We ran r²SCAN on CrZn₂N₃ (Cmc2₁, orthorhombic) and found that its square root of the a-axis mean-square displacement of N at 298 K is 0.074 Å, its u_rms(N) along b at 298 K is 0.074 Å and its rms displacement of N along c at 298 K is 0.076 Å.
We ran r²SCAN on La_Ti at the C54-TiSi₂(010)/Si(001) interface (incorporated dose: 0.67x10^14 at/cm2) (remark: the contact is strongly strained; an idealized interface; this method failed its lab check) and found that its dopant segregation energy, C54 TiSi₂ bulk to interface is -2.55 eV.
We ran r²SCAN on In₃Pd₂Sc₃ (P6̄2m, hexagonal) and found that its formation energy is -0.76 eV atom⁻¹.
We ran r²SCAN on a (010) slab of Y₃Ge₂Si (Cmcm, orthorhombic) (remark: on (010)) and found that its r2SCAN N₂(g) dissociative chemisorption barrier is 0.00 eV.
When AlScIn₂O₆ (R3̄, rhombohedral) is calculated with optB86b-vdW, the calculated band-gap energy is 2.45 eV.
We ran r²SCAN on V3Cr3Si2 (R32) and found that its V–Cr nearest-neighbor distance is 2.29 Å and its Cr–Si nearest-neighbor distance is 2.55 Å.
When electrons in Bi2TeSe2 (R3m) is calculated with HSE06 + spin-orbit coupling, the peak thermoelectric power factor per relaxation time at 300 K for a thermopower magnitude of 100 μV/K or more is 1.0 ×10¹⁰ W/(m K² s), the peak thermoelectric power factor per relaxation time at 600 K for a thermopower magnitude of 100 μV/K or more is 6.0 ×10¹⁰ W/(m K² s) and the peak thermoelectric power factor per relaxation time at 900 K for a thermopower magnitude of 100 μV/K or more is 12 ×10¹⁰ W/(m K² s).
We ran r²SCAN+U shifted to the HSE06 gap on Fe₂MgYO₆ (P1, triclinic) and found that its calculated blueshift of the absorption onset from the bandgap is 0.32 eV, its direct optical absorption onset E_onset at 10 μm⁻¹ is 1.76 eV, its absorption coefficient at 589 nm from direct transitions is 25 per μm and its ideal solar cell efficiency η (thickness L = 0.5 μm, direct absorption) is 22.7 %.
When Au₅Ca (F4̄3m, cubic) is calculated with LDA, the formation energy is -0.42 eV atom⁻¹.
We ran r²SCAN+U+rVV10 on MnSr₂KBr₈ (P2/m, monoclinic) and found that its electron DOS mass m_de is 7.9 m_e, its effective DOS N_c (T = 300 K) is 5.6e+20 per cm³, its energy of the next same-spin conduction band above the lowest conduction band is 2.83 eV, its hole effective mass m_p* is 8.3 m_e, its hole DOS effective mass is 8.2 m_e and its effective density of states in the valence band at 300 K is 5.9e+20 per cm³.
We ran r²SCAN on Cu₆Ba₂P₅ (I4/mmm, tetragonal) and found that its interband contribution to ε_2 at 0.5 eV is 46, its interband contribution to ε_2 at 0.75 eV is 23, its interband contribution to ε_2 at 1 eV is 16, its interband contribution to ε_2 at 1.25 eV is 13, its interband contribution to ε_2 at 1.5 eV is 6.8 and its interband contribution to ε_2 at 2 eV is 5.6.
We ran r²SCAN on W₇Ta (P4/mmm, tetragonal) and found that its √⟨u²⟩ per Cartesian component for Ta at 298 K is 0.046 Å and its √⟨u²⟩ per Cartesian component for W at 298 K is 0.046 Å.
When NaCd2PuO6 (R3) is calculated with r²SCAN, the volume is 13.8 Å^3/atom.
We ran r²SCAN on NpNaK₂F₆ (P2₁/c, monoclinic) and found that its calculated band-gap energy is 1.51 eV.
We ran r²SCAN on Cu₈Sc₃Ca (P3m1, trigonal) and found that its unscreened Drude plasma frequency ħω_p is 3.73 eV, its smallest eigenvalue of the unscreened plasma frequency tensor is 3.38 eV, its lowest plasmon energy ħω_pl is 12.07 eV, its quasi-static Q_LSPR (−ε_1/ε_2) at 633 nm is 0.60, its fraction of incident sunlight absorbed by an opaque specimen is 35 % and its light transmittance τ_v of a 10 nm layer is 34 %.
When Cd₅ZnTe₆ (R3, rhombohedral) is calculated with GGA-PBEsol (remark: doubtful), the static relative permittivity is 11.4.
We ran HSE06 + spin-orbit coupling on AgMgGaSe3 (Cm) and found that its intrinsic σ/τ at 900 K is 0.0023 ×10¹⁸ per Ω m s.
We ran HSE06 on S2O6I2F2 (P212121) and found that its calculated band-gap energy is 3.16 eV.
When α-Zr (shear strain of +4.5% between the [112̄0] and [0001] directions) is calculated with r²SCAN, the room-temperature resistivity is 47.1 μΩ-cm. Experiment gives unstrained Zr (hcp, P63/mmc) a resistivity of 41.7 μΩ cm (298 K).
We ran r²SCAN on Sn₂ZnAuBa₂ (P6̄m2, hexagonal) and found that its reflection dip wavelength λ_dip is 450 nm and its reflectance at the dip is 27 %.
We ran r²SCAN on Cu₄PtCa₂Ge₃ (P4̄m2, tetragonal) and found that its interband contribution to ε_2 at 3 eV is 7.2 and its interband contribution to ε_2 at 5 eV is 6.4.
When Zn₃RhY₂ (Cm, monoclinic) is calculated with r²SCAN, the Y 4d PDOS at E_F (states/eV/Y atom) is 0.95, the Rh 4d PDOS at E_F (states/eV/Rh atom) is 0.42 and the Zn 3d PDOS at E_F (states/eV/Zn atom) is 0.010.
We ran r²SCAN+rVV10 on C₁₀H₁₆CdN₂O₄S₄ (P1̄, triclinic) and found that its EFG tensor eigenvalue V_zz for N is -2.90 ×10²¹ V/m², its nitrogen electric field gradient (EFG) asymmetry parameter is 0.34, its N quadrupolar coupling constant C_Q (absolute value) is 1.43 MHz, its highest NQR transition frequency for N is 1.19 MHz, its EFG tensor eigenvalue V_zz for Cd is -10.3 ×10²¹ V/m² and its cadmium electric field gradient (EFG) asymmetry parameter is 0.52.
When BiCaSe₂F (P4/nmm, tetragonal) is calculated with HSE06, the volumetric mass density is 5.929 g/cm³, the avg. NN distance r_NN is 2.592 Å, the lattice parameter along the a axis is 4.050 Å, the c is 14.55 Å and the average distance from the Ca site to its 4 nearest neighbors is 2.401 Å.
We ran GGA-PBEsol on Mg₄NaPAs₂ (P4/mmm, tetragonal) and found that its m_e* is 0.38 m_e.
When BaSr₂P₂O₈ (R3̄m, rhombohedral) is calculated with r²SCAN shifted to the HSE06 gap, the long-wavelength index of refraction is 1.72, the ε_inf is 2.96, the optical constant n at 589 nm is 1.73, the static electronic birefringence is 0.001, the birefringence (λ = 589 nm) is 0.001 and the Abbe number (ν_d) is 73.
When PuNBr (P4/nmm, tetragonal) is calculated with r²SCAN+rVV10, the exfoliation energy (E_exf) is 21.4 meV/Å², the exfoliation energy is 54 meV/atom, the monolayer IP is 5.29 eV and the monolayer electron affinity is 5.12 eV.
When Cu₂CsCl₃ (Cmcm, orthorhombic) is calculated with HSE06, the ε_inf is 3.12, the refraction index is 1.77, the n_max − n_min is 0.090, the normal-incidence reflectance below the band gap is 0.077 and the electronic polarizability is 14.6 Å³ per formula unit.
When Ba_K in K₂AlF₅·H₂O (Cmcm, orthorhombic) is calculated with r²SCAN with HSE06 band edges, the E(+/-) - E_VBM is 6.85 eV and the E_CBM - E(+/-) is 1.50 eV.
When the 193Ir Mössbauer spectrum of AlIrCoSc (F4̄3m, cubic) is calculated with r²SCAN, the δ(Ir) relative to metallic Ir is 0.83 mm/s.
We ran GGA-PBEsol on MnFe3Au2C2 (Pm) and found that its calculated band-gap energy is 0.00 eV.
When a NiB (110) (Cmcm) contact on CaTa₄O₁₁ (101̄2) (P6₃22) is calculated with r²SCAN+rVV10 with HSE06 band edges (remark: this method failed a lab check: a barrier's change between two metals on one substrate), the Schottky barrier to the conduction band is 1.65 eV and the Schottky barrier to the valence band is 3.30 eV.